First-principles data

CaIr4Ge2 (space group P42/mnm) | r²SCAN | unit-cell volume (14 atoms) 231.4 Å³ | volume per atom 16.53 Å³
LiSrScCl6 (space group P-31c) | r²SCAN+rVV10 | unit-cell volume 452.3 Å³ | number of atoms in the cell 18
NaSr2InBr6 (space group R3) | MACE-MPA-0 (machine-learned potential) | unit-cell volume (hexagonal axes) 1139 Å³ | number of atoms in the cell 30
trigonal InNHCl (space group #164) | HSE06+D3 | unit-cell volume 116.2 Å³ | number of atoms in the cell 8 | volume per atom 14.53 Å³
orthorhombic Sc3GaN4 (space group #47) | LDA | unit-cell volume 84.00 Å³ | number of formula units Z 1
rhombohedral Ti3N (space group #167) | vdW-DF3-opt2 | unit-cell volume (hexagonal axes, 24 atoms) 326.4 Å³
ZrPd3Si2Ge2 (space group Pm) | GGA-PBE | unit-cell volume 133.9 Å³ | number of formula units Z 1
cubic Be16Ni7Mg6 (space group #225) | r²SCAN | unit-cell volume (Z = 4) 1249 Å³
orthorhombic Al2GaAg3 (space group #59) | r²SCAN | unit-cell volume (12 atoms) 198.1 Å³
LiLa2AuO2S2 (space group P-4m2) | HSE | unit-cell volume (8 atoms) 143.7 Å³
Hg5ZnSe5Te (space group P3) | GGA-PBEsol | unit-cell volume (Z = 1) 343.4 Å³
Li2MnF6 (space group P-3m1) | PBE+U | unit-cell volume 290.2 Å³ | number of formula units Z 3
tetragonal WGeSi (space group #107) | PET-OMAD-S (machine-learned potential) | unit-cell volume (6 atoms) 84.83 Å³ | volume per atom 14.14 Å³
LaAuGa2Al (space group Imm2) | r²SCAN | unit-cell volume 205.3 Å³ | number of atoms in the cell 10
tetragonal ordered Hf0.5Ti0.5Te2 (space group #115) | GGA-PBE | unit-cell volume 173.4 Å³ | number of atoms in the cell 6
Ruddlesden–Popper Nb2SrLi2O7 (space group #139) | r²SCAN | unit-cell volume 281.5 Å³ | number of atoms in the cell 24
monoclinic ZnCu2SiSe3S (space group #8) | HSE | unit-cell volume 330.2 Å³ | number of atoms in the cell 16 | volume per atom 20.64 Å³
rhombohedral NaP3 (space group #166) | WC | unit-cell volume (hexagonal axes, Z = 3) 369.0 Å³
rhombohedral ZrSHCl (space group #160) | HSE06+D3(BJ) | unit-cell volume (hexagonal axes, 12 atoms) 192.7 Å³ | volume per atom 16.06 Å³
tetragonal Au2VNb (space group #123) | HSE | unit-cell volume (Z = 1) 65.07 Å³
tetragonal In2ZnZr3 (space group #123) | GGA-PBEsol | unit-cell volume 120.5 Å³ | number of atoms in the cell 6
Co2NiRu5 (space group I4/mmm) | GGA-PBEsol | unit-cell volume (Z = 2) 195.5 Å³ | volume per atom 12.22 Å³
HfW2NbSi4 (space group Pm) | r²SCAN+SOC | unit-cell volume (8 atoms) 121.0 Å³
tetragonal ReW8 (space group #139) | HSE12s | unit-cell volume (Z = 2) 281.1 Å³
monoclinic Ni3AgCu2O6 (space group #12) | CHGNet 0.3.0 (machine-learned potential) | unit-cell volume 271.9 Å³ | number of formula units Z 2
cubic ordered SnSe0.75S0.25 (space group #221) | GGA-PBE | unit-cell volume (8 atoms) 216.5 Å³
tetragonal La4As3 (space group #139) | r²SCAN+rVV10 | unit-cell volume (28 atoms) 818.4 Å³
trigonal Mn2SrAs2 (space group #164) | LDA (remark: not the ground state) | unit-cell volume 93.30 Å³ | number of atoms in the cell 5
hexagonal SnKAs (space group #186) | r²SCAN+rVV10 | unit-cell volume (Z = 2) 186.0 Å³
cubic rubidium hexabromotellurate(IV) | MACE-MPA-0 (machine-learned potential) | unit-cell volume (Z = 4) 1382 Å³
monoclinic InSeH (space group #6) | rev-vdW-DF2 | unit-cell volume (Z = 2) 152.1 Å³
triclinic Ni7HgBa8F32 (space group #1) | r²SCAN+U | unit-cell volume (Z = 1) 719.5 Å³